Calculated properties

With DFT-LDA, we obtain for Ca2AuPd (#123) a volume of the conventional unit cell (4 atoms) of 83.05 Å³. With AM05, we obtain for hexagonal close-packed titanium a conventional cell volume of 33.72 Å³, a number of atoms in the cell of 2 and a volume per atom of 16.86 Å³. With r2SCAN+U, we obtain for AgCuFe2O4 (#187) a unit cell volume of 95.60 Å³ and a number of formula units Z of 1. Calculations on copper(I) ferrite (#154) with HSE06 hybrid DFT yield a conventional cell volume of 166.3 Å³ and a number of atoms in the cell of 12.